DFT results

When Co<sub>2</sub>Cr<sub>3</sub>O<sub>12</sub> in Pbcn is calculated with r²SCAN+U, the total spin moment is 0.00 μB/formula unit. When CoFe<sub>10</sub>Pd in C2/m is calculated with r²SCAN (remark: another spin order may be lower), the total magnetic moment is 29.86 μB/formula unit. When AgF<sub>5</sub>K<sub>2</sub> in C2 is calculated with r²SCAN, the net moment per formula unit is 0.00 μB. We ran r²SCAN on Co<sub>2</sub>In<sub>3</sub>Mn in Cmmm (remark: another spin order may be lower) and found that its total spin moment is 6.19 μB per formula unit. We ran r²SCAN+SOC on CuMn<sub>7</sub>N<sub>2</sub> in P4/mmm (remark: another spin order may be lower) and found that its net moment per formula unit is 24.80 μB. We ran r²SCAN on CdK<sub>2</sub>O<sub>4</sub>Si in P2<sub>1</sub> and found that its magnetic moment is 0.00 μB per formula unit. We ran r²SCAN on CsGaO2 in I-42d and found that its total spin moment is 0.00 μB per formula unit. When CInSc<sub>2</sub> MAX phase is calculated with r²SCAN+rVV10, the magnetic moment per formula unit is 0.00 μB.